Task: estimate the r2SCAN+rVV10 result for NaZnInCl$_4$ [P2$_1$/m, no. 11].
Answer: Zn 3d electron count per atom (filled states) 10, zinc 3d band centre (filled states only, valence band top at zero) -5.96 eV, In 5s electron count per atom (filled states) 1.9, indium 5s band centre (filled states only, valence band top at zero) -1.76 eV, In 5p electron count per atom (filled states) 0.7 and Cl 3p electron count per atom (filled states) 5.6

Q: What does r2SCAN+U give for Cd$_2$AuPuO$_6$ [C2/m, no. 12]?
A: The Cd 4d electron count per atom (filled states) is 9.9, the cadmium 4d band centre (filled states only, valence band top at zero) is -7.33 eV, the Au 5d electron count per atom (filled states) is 8.7, the gold 5d band centre (filled states only, valence band top at zero) is -4.12 eV, the Pu 6d electron count per atom (filled states) is 1.6 and the plutonium 6d band centre (filled states only, valence band top at zero) is -4.14 eV.